Calculated properties

| Formula | Symmetry | Functional | Remark | Magnetization M [μ_B/atom] |
|---|---|---|---|---|
| Hf2NbFe | R-3m | DFT-r2SCAN | - | 0.00 |
| CaIr2O5 | Pnnm | DFT-r2SCAN | the magnetic order is undecided | 0.00 |
| Ni2Ta4S7O5 | Amm2 | DFT-r2SCAN | - | 0.06 |
| CrN2 | P-6m2 | DFT-r2SCAN | - | 0.00 |
| CaZrAs2 | R-3m | r2SCAN+rVV10 | - | 0.00 |
| hexagonal Ce2O3 | - | r2SCAN+U | - | 0.00 |
| NbRu6Al5 | Immm | DFT-r2SCAN | - | 0.00 |
| Zr2BTe | P63/mmc | DFT-r2SCAN | - | 0.00 |
| TiRhCoTl | I-4m2 | vdW-DF-cx | - | 0.00 |
| AgCd2As6 | I212121 | DFT-r2SCAN | - | 0.00 |
| Cs2AgMnCl5 | Cmc2_1 | r2SCAN+U+rVV10 | - | 0.00 |
| Sc3Zn7Ga2 | R-3m | DFT-r2SCAN | - | 0.00 |